Computed values

When rhombohedral AlAsSeZn (space group No. 160) is calculated with r2SCAN, the Frohlich constant for electrons is 0.276, the e⁻ polaron binding energy is 9.9 meV, the polaron-renormalized electron effective mass is 0.15 mₑ, the hole Fröhlich parameter αh is 0.528, the polaron binding energy Ep (holes) is 19 meV and the hole polaron effective mass is 0.54 mₑ. When clinopyroxene magnesium metagermanate is calculated with r2SCAN, the Frohlich constant for electrons is 1.60, the e⁻ polaron binding energy is 125 meV, the polaron-renormalized electron effective mass is 0.51 mₑ, the hole Fröhlich parameter αh is 4.19, the polaron binding energy Ep (holes) is 345 meV and the ⟨ħω_LO⟩ is 77 meV. When orthorhombic CaTeO4 (calcium tellurate) (space group No. 60) is calculated with r2SCAN, the Frohlich constant for electrons is 2.24, the e⁻ polaron binding energy is 143 meV, the polaron-renormalized electron effective mass is 0.88 mₑ, the hole Fröhlich parameter αh is 7.75 and the ⟨ħω_LO⟩ is 62 meV. When rhombohedral BiIn2O6Sc (space group No. 146) is calculated with r2SCAN, the Frohlich constant for electrons is 2.84, the e⁻ polaron binding energy is 192 meV, the polaron-renormalized electron effective mass is 2.7 mₑ, the hole Fröhlich parameter αh is 4.92, the polaron binding energy Ep (holes) is 344 meV and the ⟨ħω_LO⟩ is 65 meV. We ran r2SCAN on orthorhombic Al2O3 (aluminium oxide) (space group No. 60) and found that its Frohlich constant for electrons is 1.62, its e⁻ polaron binding energy is 172 meV, its polaron-renormalized electron effective mass is 0.52 mₑ, its hole Fröhlich parameter αh is 4.67, its polaron binding energy Ep (holes) is 524 meV and its ⟨ħω_LO⟩ is 104 meV. When monoclinic Ga7N8Sc (space group No. 8) is calculated with r2SCAN, the Frohlich constant for electrons is 0.466, the e⁻ polaron binding energy is 42 meV, the polaron-renormalized electron effective mass is 0.23 mₑ, the hole Fröhlich parameter αh is 1.34, the polaron binding energy Ep (holes) is 122 meV and the hole polaron effective mass is 2.4 mₑ. When rhombohedral Ga2O5Zn2 (space group No. 160) is calculated with r2SCAN, the Frohlich constant for electrons is 1.15, the e⁻ polaron binding energy is 79 meV, the polaron-renormalized electron effective mass is 0.29 mₑ and the ⟨ħω_LO⟩ is 67 meV. We ran r2SCAN on Cu2AlBSe4 (space group I-4) and found that its Frohlich constant for electrons is 0.164, its e⁻ polaron binding energy is 7.1 meV, its polaron-renormalized electron effective mass is 0.17 mₑ, its hole Fröhlich parameter αh is 0.347, its polaron binding energy Ep (holes) is 15 meV and its ⟨ħω_LO⟩ is 43 meV. When monoclinic C6H16Cl2N2O3 (space group No. 4) is calculated with r2SCAN+rVV10 and r2SCAN, the Frohlich constant for electrons is 3.80, the e⁻ polaron binding energy is 150 meV, the polaron-renormalized electron effective mass is 2.6 mₑ, the hole Fröhlich parameter αh is 9.71 and the ⟨ħω_LO⟩ is 37 meV. When monoclinic F2H3K3O8S2 (space group No. 5) is calculated with r2SCAN, the Frohlich constant for electrons is 4.98, the e⁻ polaron binding energy is 212 meV, the polaron-renormalized electron effective mass is 2.1 mₑ and the ⟨ħω_LO⟩ is 40 meV. We ran r2SCAN on trigonal LaO6SbTi (space group No. 149) and found that its Frohlich constant for electrons is 3.16, its e⁻ polaron binding energy is 212 meV, its polaron-renormalized electron effective mass is 2.3 mₑ and its ⟨ħω_LO⟩ is 65 meV. When monoclinic Al2F2K2O3 (space group No. 12) is calculated with r2SCAN, the Frohlich constant for electrons is 4.69, the e⁻ polaron binding energy is 189 meV, the polaron-renormalized electron effective mass is 1.7 mₑ, the hole Fröhlich parameter αh is 11.9 and the ⟨ħω_LO⟩ is 38 meV. We ran r2SCAN+rVV10 and r2SCAN on monoclinic B2O9S2 (space group No. 5) and found that its Frohlich constant for electrons is 1.58, its e⁻ polaron binding energy is 197 meV, its polaron-renormalized electron effective mass is 0.88 mₑ, its hole Fröhlich parameter αh is 3.83 and its ⟨ħω_LO⟩ is 122 meV. We ran r2SCAN on LuAsO4 (space group I41/amd) and found that its Frohlich constant for electrons is 1.90, its e⁻ polaron binding energy is 118 meV, its polaron-renormalized electron effective mass is 0.62 mₑ and its ⟨ħω_LO⟩ is 60 meV. When cubic GeIrV (space group No. 216) is calculated with r2SCAN, the Frohlich constant for electrons is 0.178, the e⁻ polaron binding energy is 6.4 meV, the polaron-renormalized electron effective mass is 0.45 mₑ, the hole Fröhlich parameter αh is 0.249, the polaron binding energy Ep (holes) is 9.0 meV and the hole polaron effective mass is 0.95 mₑ. We ran r2SCAN on triclinic SrSe2O5 (strontium diselenite) (space group No. 2) and found that its Frohlich constant for electrons is 6.23, its hole Fröhlich parameter αh is 8.17 and its ⟨ħω_LO⟩ is 44 meV. When cubic Rb3S3Sb (space group No. 198) is calculated with r2SCAN+rVV10 and r2SCAN, the Frohlich constant for electrons is 5.01, the e⁻ polaron binding energy is 101 meV, the hole Fröhlich parameter αh is 13.8 and the ⟨ħω_LO⟩ is 19 meV. When tetragonal AgCd2InSe4 (space group No. 121) is calculated with r2SCAN+rVV10 and r2SCAN, the Frohlich constant for electrons is 0.270, the e⁻ polaron binding energy is 6.7 meV, the polaron-renormalized electron effective mass is 0.082 mₑ, the hole Fröhlich parameter αh is 0.627, the polaron binding energy Ep (holes) is 16 meV and the ⟨ħω_LO⟩ is 25 meV. When Be2TeSe (space group P-4m2) is calculated with r2SCAN, the Frohlich constant for electrons is 0.301, the e⁻ polaron binding energy is 19 meV, the polaron-renormalized electron effective mass is 0.36 mₑ, the hole Fröhlich parameter αh is 0.347, the polaron binding energy Ep (holes) is 22 meV and the hole polaron effective mass is 0.42 mₑ. We ran r2SCAN on orthorhombic HMg2NaO7Se2 (space group No. 62) and found that its Frohlich constant for electrons is 4.09, its e⁻ polaron binding energy is 286 meV and its ⟨ħω_LO⟩ is 66 meV. We ran r2SCAN+rVV10 and r2SCAN on olivine-type Ca2Se4Si and found that its Frohlich constant for electrons is 1.80, its e⁻ polaron binding energy is 59 meV and its polaron-renormalized electron effective mass is 1.4 mₑ. We ran r2SCAN on cubic Ba2HoO6Sb (space group No. 225) and found that its Frohlich constant for electrons is 2.08, its e⁻ polaron binding energy is 119 meV, its polaron-renormalized electron effective mass is 0.59 mₑ, its hole Fröhlich parameter αh is 4.71, its polaron binding energy Ep (holes) is 280 meV and its hole polaron effective mass is 8.0 mₑ. We ran r2SCAN+rVV10 and r2SCAN on tetragonal WOBr4 (tungsten tetrabromide oxide) (space group No. 79) and found that its Frohlich constant for electrons is 1.21, its e⁻ polaron binding energy is 48 meV, its polaron-renormalized electron effective mass is 1.4 mₑ and its ⟨ħω_LO⟩ is 37 meV. When Na3AlH6 (space group P21/c) is calculated with r2SCAN, the Frohlich constant for electrons is 1.86, the e⁻ polaron binding energy is 177 meV, the polaron-renormalized electron effective mass is 0.64 mₑ, the hole Fröhlich parameter αh is 4.13, the polaron binding energy Ep (holes) is 405 meV and the hole polaron effective mass is 6.3 mₑ. We ran r2SCAN+rVV10 and r2SCAN on monoclinic I6Pb5S2 (space group No. 12) and found that its Frohlich constant for electrons is 2.59, its e⁻ polaron binding energy is 39 meV, its polaron-renormalized electron effective mass is 1.1 mₑ, its hole Fröhlich parameter αh is 3.00, its polaron binding energy Ep (holes) is 45 meV and its hole polaron effective mass is 1.7 mₑ. When monoclinic CHF2KO4S2 (space group No. 14) is calculated with r2SCAN+rVV10 and r2SCAN, the Frohlich constant for electrons is 11.3 and the ⟨ħω_LO⟩ is 41 meV. When O3-NaScO2 (space group R-3m) is calculated with r2SCAN, the Frohlich constant for electrons is 3.16, the e⁻ polaron binding energy is 254 meV, the polaron-renormalized electron effective mass is 2.5 mₑ, the hole Fröhlich parameter αh is 3.63, the polaron binding energy Ep (holes) is 290 meV and the hole polaron effective mass is 4.8 mₑ. When monoclinic BeK2O2 (space group No. 14) is calculated with r2SCAN, the Frohlich constant for electrons is 3.27, the e⁻ polaron binding energy is 148 meV, the polaron-renormalized electron effective mass is 0.96 mₑ and the ⟨ħω_LO⟩ is 43 meV. We ran r2SCAN+rVV10 and r2SCAN on monoclinic S3SeSi2 (space group No. 8) and found that its Frohlich constant for electrons is 0.683, its e⁻ polaron binding energy is 44 meV, its polaron-renormalized electron effective mass is 0.98 mₑ and its ⟨ħω_LO⟩ is 64 meV. When monoclinic AgBaInTe3 (space group No. 11) is calculated with r2SCAN+rVV10 and r2SCAN, the Frohlich constant for electrons is 0.635, the e⁻ polaron binding energy is 10 meV, the polaron-renormalized electron effective mass is 0.19 mₑ, the hole Fröhlich parameter αh is 1.23, the polaron binding energy Ep (holes) is 20 meV and the hole polaron effective mass is 0.62 mₑ. We ran r2SCAN on rhombohedral Ba2O16Zr7 (space group No. 148) and found that its Frohlich constant for electrons is 4.11, its e⁻ polaron binding energy is 342 meV, its hole Fröhlich parameter αh is 4.33, its polaron binding energy Ep (holes) is 361 meV, its hole polaron effective mass is 12 mₑ and its ⟨ħω_LO⟩ is 78 meV. We ran r2SCAN on rhombohedral BaCO3 (barium carbonate) (space group No. 160) and found that its Frohlich constant for electrons is 4.41, its e⁻ polaron binding energy is 204 meV, its polaron-renormalized electron effective mass is 3.0 mₑ, its hole Fröhlich parameter αh is 7.64 and its ⟨ħω_LO⟩ is 44 meV.